First-principles data

ZrTiN2 (R-3m) by r2SCAN => unit cell volume (hexagonal axes, 12 atoms) 129.5 Å³
CuRhTiO4 (Imma, No. 74) by r2SCAN => volume of the conventional unit cell 303.2 Å³, number of atoms in the cell 28, volume per atom 10.83 Å³
defect chalcopyrite cadmium gallium telluride by r2SCAN => volume of the conventional unit cell (Z = 2) 459.5 Å³
LaPtGe (P6_3/mmc, No. 194) by r2SCAN => volume of the unit cell (6 atoms) 138.4 Å³
CdHg3Se4 (R3m, No. 160) by Stillinger-Weber (force field) => unit cell volume (hexagonal axes) 672.8 Å³, number of formula units Z 3
SrPd4O8 (R-3m, No. 166) by BEEF-vdW => unit-cell volume (hexagonal axes) 612.3 Å³, number of atoms in the cell 39, volume per atom 15.70 Å³
Li5Cd4SnSb3 (P-42m, No. 111) by r2SCAN => unit cell volume 303.0 Å³, number of formula units Z 1, volume per atom 23.31 Å³
Na2BrF (P4/mmm, No. 123) by PET-MAD-S 1.6 (machine-learned potential) => cell volume (Z = 1) 82.18 Å³, volume per atom 20.54 Å³
SrCu2(BO3)2 (I-42m) by r2SCAN => unit cell volume (Z = 4) 540.8 Å³, volume per atom 12.29 Å³
Zr2SeTe3 (P3m1) by PBE+D3(BJ) => unit-cell volume (6 atoms) 164.1 Å³
BeCo2Si (P4/mmm, No. 123) by r2SCAN => unit cell volume 37.41 Å³, number of atoms in the cell 4, volume per atom 9.352 Å³
LuSiS (P4/nmm, No. 129) by PBEsol => cell volume V (Z = 2) 109.4 Å³
MgCu2-type BaPd2 by PET-MAD-S 1.6 (machine-learned potential) => volume of the conventional unit cell 513.7 Å³, number of formula units Z 8
CaPdGa6 (P4/mmm, No. 123) by r2SCAN => unit cell volume 150.0 Å³, number of atoms in the cell 8, volume per atom 18.75 Å³
RbYO2 (R-3m, No. 166) by PBEsol => unit cell volume (hexagonal axes, Z = 3) 200.8 Å³, volume per atom 16.73 Å³
MgHg3S2Te2 (Amm2, No. 38) by PET-OMAD-S (machine-learned potential) => unit cell volume 467.1 Å³, number of formula units Z 2, volume per atom 29.19 Å³
SbAsTe3 (C2/m, No. 12) by r²SCAN+rVV10 => cell volume (20 atoms) 629.0 Å³
Ti2HgI2Br2 (C2/m, No. 12) by HISS => volume of the unit cell (14 atoms) 450.6 Å³
CoMn3O4 (I-42m, No. 121) by r²SCAN+U => unit cell volume (Z = 2) 205.9 Å³
TaVCN (P63mc) by MS1 => conventional cell volume (8 atoms) 80.44 Å³
antimony oxysulfide (P4/nmm, No. 129) by HSE06+D3 => cell volume V (10 atoms) 190.5 Å³
CsKSe (P4/nmm, No. 129) by optB88-vdW => cell volume V 233.7 Å³, number of formula units Z 2
Cd5S2Se3 (R3m, No. 160) by TM => cell volume (hexagonal axes) 813.8 Å³, number of atoms in the cell 30, volume per atom 27.13 Å³
HfZrGa2 (I-4m2, No. 119) by r2SCAN => unit cell volume 301.0 Å³, number of atoms in the cell 16